We ran r²SCAN on Ti3Ge (Pm-3m) and found that its formation energy per atom is -0.41 eV per atom.
We ran MS-PBEl on cesium copper fluoride (CsCuF4) (P4/mmm) and found that its density of states within about 0.2 eV of the Fermi energy is 0.230 states/eV per atom.
When manganese nickel palladium oxide (MnNiPdO6) (P312) is calculated with MS2 (remark: doubtful: it includes the strain energy of another functional's geometry), the formation energy per atom is -1.04 eV per atom.
When orthorhombic LaYO3 (100)/tetragonal NdOCl (001) is calculated with r2SCAN+rVV10, the interfacial work of separation is 0.376 J/m2, the smallest cross-interface atomic separation is 2.95 angstrom and the interface dipole (ID) is 0.0338 eV.
We ran r2SCAN + SOC on mobile holes (h⁺) in tetragonal Ru2Ge3 (remark: The undoped crystal's own electrons and holes change the coefficient by 10 μV/K or more up to 10¹⁸ per cm³ at 600 K and up to 10¹⁹ at 900 K, and the second set's often at heavier doping and lower temperature too. Those values hang on the gap, and on giving electrons and holes the same relaxation time. HSE06 gives these bands a gap of 0.78 eV) and found that its S (900 K, doping 1e+18 cm⁻³) is 208 μV K⁻¹, its S (900 K, doping 1e+19 cm⁻³) is 235 μV K⁻¹, its S (900 K, doping 1e+20 cm⁻³) is 142 μV K⁻¹ and its S (900 K, doping 1e+21 cm⁻³) is 82 μV K⁻¹.
We ran r²SCAN on yttrium iridium silicide (Y2Ir2Si) (C2/c) and found that its N(EF) with SOC is 0.61 per eV per atom and its cohesion energy calculated with SO coupling is 6.14 eV per atom.
We ran r²SCAN on Na2Hf(BO3)2 (R-3) and found that its principal component of the electric field gradient at the oxygen site is -6.01 ×10²¹ V/m², its η of the EFG at O is 0.89, its absolute value of eQV_zz/h at the oxygen nucleus is 3.72 MHz and its highest zero-field quadrupole resonance frequency of the O nuclei is 1.00 MHz.
When scandium ruthenium germanide (Sc2RuGe) (P4/mmm) is calculated with r²SCAN, the Sc-3d N(EF) per eV per Sc atom is 0.22, the Ru-4d N(EF) per eV per Ru atom is 0.37, the Ge-4s N(EF) per eV per Ge atom is 0.064 and the Ge-4p N(EF) per eV per Ge atom is 0.25.
We ran SevenNet-l3i5 (machine-learned potential) on Ti6SnSb2 (P-62m) (remark: doubtful: it relaxed to a cell whose proportions differ from the given one's by over 8%) and found that its second-order elastic constant C44 is 48.82 GPa, its Poisson's ratio (Hill) is 0.424, its isotropic aggregate VP is 4.720 km s⁻¹, its speed of sound (shear waves, polycrystal) is 1.713 km s⁻¹ and its θD from the mean sound velocity is 217.8 K.
We ran r²SCAN on Ba2MgZnAs2F2 (P-4m2) and found that its formation energy per atom is -2.23 eV per atom.
When gadolinium scandium oxide (Gd3Sc5O12) (Ia-3d) is calculated with HSE06, the calculated Eg^dir is 5.57 eV.
When the Sn_Bi defect in lutetium bismuth oxide (LuBiO3) (Pnma) (at the chemical potential limit most favorable to the defect) is calculated with r2SCAN with HSE06 band edges, the defect formation energy with EF halfway between the VBM and CBM is 1.44 eV.
We ran r2SCAN+U on magnesium vanadium fluoride (Mg2VF6) (P4_2/mnm) and found that its phonon cutoff frequency is 594 cm^-1, its highest zone-centre LO frequency is 594 cm^-1, its mean vibrational frequency is 314 cm^-1, its Debye temperature from the mean lattice vibrational frequency is 601 K, its widest gap in the phonon density of states is 0 cm^-1 and its zero-point energy is 58.3 meV per atom.
We ran r2SCAN+rVV10 on cubic AuZn (110)/orthorhombic Cu3Sn (001) and found that its interfacial work of separation is 1.93 J/m2, its smallest cross-interface atomic separation is 2.48 angstrom and its contact potential difference is 0.35 eV.
When intermetallic Mn2FeCo (P4/nmm) is calculated with r²SCAN, the formation energy per atom is -0.12 eV per atom.
When barium platinum germanide (Ba2Pt8Ge) (Amm2) is calculated with r²SCAN, the formation energy per atom is -0.67 eV per atom.
We ran r2SCAN+rVV10 on the (001) surface of AgCoTe4 (C2/m) (ending in half a plane of Ag over Te) and found that its average surface stress (fxx + fyy)/2 (positive in tension) is 0.3 N/m.
When barium cobalt fluoride (Ba4Co6F19) (C2) is calculated with r2SCAN+U, the √⟨u²⟩ per Cartesian component for Ba at 0 K is 0.037 angstrom, the √⟨u²⟩ per Cartesian component for Co at 0 K is 0.044 angstrom and the √⟨u²⟩ per Cartesian component for F at 0 K is 0.064 angstrom.
When Zn2AsBr (I-42d) is calculated with r²SCAN, the orientationally averaged electronic relative permittivity εr,∞ is 6.338 and the directionally averaged long-wavelength refractive index is 2.518.
When intermetallic Ba2Au6GaBi (C2/m) is calculated with r²SCAN, the intensity reflection coefficient at 450 nm is 54 %, the intensity reflection coefficient at 550 nm is 57 %, the intensity reflection coefficient at 633 nm is 60 % and the intensity reflection coefficient at 650 nm is 61 %.
We ran MS-B86bl on Fe5Co2Sn (I4/mmm) and found that its magnetic moment is 2.14 μB/atom.
We ran r2SCAN+rVV10 on Ag2BiGeS4 (Pmn2_1) and found that its density of electronic states at εF is 0.17 per eV per atom.
When gold bismuth selenide (Au3BiSe4) (C2/m) (constrained to the Ag3BiSe4 lattice) is calculated with r²SCAN, the lowest ω_opt(Γ) (< 0 if imaginary) is -106.5 cm^-1.
We ran r²SCAN on magnesium iron iridium phosphide (Mg2FeIrP2) (Ibam) and found that its magnitude of the Fe spin magnetic moment with spin-orbit coupling is 1.52 μ_B.